formula  space group  case  functional  result  expt.
Cl5LiTl4  P4/m, no. 83  element: Li  PBEsol, harmonic  ω_upper/ω_lower for the first phonon band gap (PBEsol, 1 if none) 1.12; PBEsol zero-point energy 18.2 meV per atom; phonon entropy at 298 K calculated with the PBEsol functional 508 J/(mol K); vibrational heat capacity at 298 K from PBEsol harmonic phonon calculations 243 J/(mol K); mean vibration frequency ⟨ω⟩ of lithium atoms with the PBEsol functional 258 cm^-1; PBEsol rms displacement of Li along one axis at 298 K 0.184 Å  -
AgCs2Rb3Sb2  R-3m, no. 166  element: Rb  PBEsol, harmonic  ω_upper/ω_lower for the first phonon band gap (PBEsol, 1 if none) 1.28; PBEsol zero-point energy 11.8 meV per atom; phonon entropy at 298 K calculated with the PBEsol functional 465.6 J/(mol K); mean vibration frequency ⟨ω⟩ of rubidium atoms with the PBEsol functional 60 cm^-1; rubidium mean force constant ⟨F⟩ calculated with PBEsol 21 N/m; PBEsol rms displacement of Rb along one axis at 0 K 0.0664 Å  -
AlBeIrLi  F-43m, no. 216  element: Be  PBEsol, harmonic  ω_upper/ω_lower for the first phonon band gap (PBEsol, 1 if none) 1.6; PBEsol zero-point energy 54.3 meV per atom; phonon entropy at 298 K calculated with the PBEsol functional 92.4 J/(mol K); mean vibration frequency ⟨ω⟩ of beryllium atoms with the PBEsol functional 330 cm^-1; beryllium mean force constant ⟨F⟩ calculated with PBEsol 60 N/m; PBEsol rms displacement of Be along one axis at 0 K 0.0775 Å  -
Hg3Te2Br2  I213  -  PBEsol, harmonic  ω_upper/ω_lower for the first phonon band gap (PBEsol, 1 if none) 1.23; PBEsol zero-point energy 14.4 meV per atom; phonon entropy at 298 K calculated with the PBEsol functional 397.6 J/(mol K); vibrational heat capacity at 298 K from PBEsol harmonic phonon calculations 171.5 J/(mol K)  -
CaGe3LiMg3  Pmm2, no. 25  element: Ca  PBEsol, harmonic  ω_upper/ω_lower for the first phonon band gap (PBEsol, 1 if none) 1; PBEsol zero-point energy 35.0 meV per atom; phonon entropy at 298 K calculated with the PBEsol functional 251.2 J/(mol K); vibrational heat capacity at 298 K from PBEsol harmonic phonon calculations 184.0 J/(mol K); mean vibration frequency ⟨ω⟩ of calcium atoms with the PBEsol functional 117 cm^-1; PBEsol rms displacement of Ca along one axis at 298 K 0.127 Å  -
AuBe2Hf2  P4/mbm, no. 127  element: Au  PBEsol, harmonic  ω_upper/ω_lower for the first phonon band gap (PBEsol, 1 if none) 2.94; PBEsol zero-point energy 49.0 meV per atom; phonon entropy at 298 K calculated with the PBEsol functional 143.0 J/(mol K); mean vibration frequency ⟨ω⟩ of gold atoms with the PBEsol functional 101 cm^-1; gold mean force constant ⟨F⟩ calculated with PBEsol 131 N/m; PBEsol rms displacement of Au along one axis at 0 K 0.0304 Å  -
Au2Pt  I4/mmm, no. 139  element: Au  PBEsol, harmonic  ω_upper/ω_lower for the first phonon band gap (PBEsol, 1 if none) 1; PBEsol zero-point energy 19.4 meV per atom; phonon entropy at 298 K calculated with the PBEsol functional 132.6 J/(mol K); mean vibration frequency ⟨ω⟩ of gold atoms with the PBEsol functional 103 cm^-1; gold mean force constant ⟨F⟩ calculated with PBEsol 139 N/m; PBEsol rms displacement of Au along one axis at 0 K 0.0314 Å  -
AgPd3Sr2  P63/mmc, no. 194  -  PBEsol, harmonic  ω_upper/ω_lower for the first phonon band gap (PBEsol, 1 if none) 1; PBEsol zero-point energy 20.8 meV per atom; phonon entropy at 298 K calculated with the PBEsol functional 253.2 J/(mol K)  -
trigonal O2SY2  -  -  PBEsol, harmonic  ω_upper/ω_lower for the first phonon band gap (PBEsol, 1 if none) 1; PBEsol zero-point energy 53.3 meV per atom; phonon entropy at 298 K calculated with the PBEsol functional 110.0 J/(mol K); vibrational heat capacity at 298 K from PBEsol harmonic phonon calculations 104.5 J/(mol K)  -
CaSSeSr  P4mm, no. 99  -  PBEsol, harmonic  ω_upper/ω_lower for the first phonon band gap (PBEsol, 1 if none) 1; PBEsol zero-point energy 28.0 meV per atom; phonon entropy at 298 K calculated with the PBEsol functional 140.8 J/(mol K); vibrational heat capacity at 298 K from PBEsol harmonic phonon calculations 95.2 J/(mol K)  -
Cs2CuScCl6  Fm-3m  -  PBEsol, harmonic  ω_upper/ω_lower for the first phonon band gap (PBEsol, 1 if none) 1.1; PBEsol zero-point energy 23.0 meV per atom; phonon entropy at 298 K calculated with the PBEsol functional 432 J/(mol K); vibrational heat capacity at 298 K from PBEsol harmonic phonon calculations 240 J/(mol K); octahedral rotation mode frequency from PBEsol (negative values denote imaginary modes) 71 cm^-1  -
CaZn  Cmcm  -  PBEsol, harmonic  ω_upper/ω_lower for the first phonon band gap (PBEsol, 1 if none) 1; PBEsol zero-point energy 22.7 meV per atom; phonon entropy at 298 K calculated with the PBEsol functional 80.2 J/(mol K); vibrational heat capacity at 298 K from PBEsol harmonic phonon calculations 48.4 J/(mol K)  standard entropy 66.6 J/(mol K) (δ, 298 K)
Ni3ThZn2  Cmmm, no. 65  element: Zn  PBEsol, harmonic  ω_upper/ω_lower for the first phonon band gap (PBEsol, 1 if none) 1; PBEsol zero-point energy 28.5 meV per atom; phonon entropy at 298 K calculated with the PBEsol functional 211.8 J/(mol K); vibrational heat capacity at 298 K from PBEsol harmonic phonon calculations 142.2 J/(mol K); mean vibration frequency ⟨ω⟩ of zinc atoms with the PBEsol functional 173 cm^-1; PBEsol rms displacement of Zn along one axis at 298 K 0.078 Å  -
As3KMg4  P4/mmm, no. 123  element: K  PBEsol, harmonic  ω_upper/ω_lower for the first phonon band gap (PBEsol, 1 if none) 1; PBEsol zero-point energy 32.2 meV per atom; phonon entropy at 298 K calculated with the PBEsol functional 273.6 J/(mol K); vibrational heat capacity at 298 K from PBEsol harmonic phonon calculations 186.4 J/(mol K); mean vibration frequency ⟨ω⟩ of potassium atoms with the PBEsol functional 66 cm^-1; PBEsol rms displacement of K along one axis at 298 K 0.238 Å  -
C2Fe2Tb  I4/mmm, no. 139  -  PBEsol, harmonic  ω_upper/ω_lower for the first phonon band gap (PBEsol, 1 if none) 1.07; PBEsol zero-point energy 65.5 meV per atom; phonon entropy at 298 K calculated with the PBEsol functional 100.0 J/(mol K)  -
K4Se2Te  R-3m, no. 166  element: K  PBEsol, harmonic  ω_upper/ω_lower for the first phonon band gap (PBEsol, 1 if none) 1; PBEsol zero-point energy 18.4 meV per atom; phonon entropy at 298 K calculated with the PBEsol functional 319.2 J/(mol K); vibrational heat capacity at 298 K from PBEsol harmonic phonon calculations 170.8 J/(mol K); mean vibration frequency ⟨ω⟩ of potassium atoms with the PBEsol functional 107 cm^-1; PBEsol rms displacement of K along one axis at 298 K 0.166 Å  -